{"formula": "Ta₂MgEu₃O₉", "sg": "P3̄m1, No. 164", "xc": "r²SCAN", "m_e* [m_0]": 0.59}
{"formula": "RbMgScO3", "sg": "Cmcm", "xc": "r²SCAN", "m_e* [m_0]": 1.10}
{"formula": "SnPb3S8", "sg": "R-3", "xc": "r2SCAN+rVV10", "m_e* [m_0]": 0.69}
{"formula": "TaMnBa₄O₈", "sg": "Cmmm, No. 65", "xc": "r2SCAN+U", "m_e* [m_0]": 1.40}